Simulation summary

Calculations on YbCoB5O10 [P2_1/c, No. 14] with r2SCAN+U yield a volume of the conventional unit cell of 601.8 Å³ and a number of formula units Z of 4.
Calculations on Tl3AsI6 [Fm-3m, No. 225] with r2SCAN+rVV10 yield a volume of the conventional unit cell of 1695 Å³ and a number of atoms in the cell of 40.
With HSE06, we obtain for YScO2(O2) [Cm, No. 8] a volume of the unit cell (12 atoms) of 139.9 Å³.
With r2SCAN, we obtain for InAl2AsSb2 [Cm, No. 8] a cell volume V (Z = 2) of 346.1 Å³ and a volume per atom of 28.84 Å³.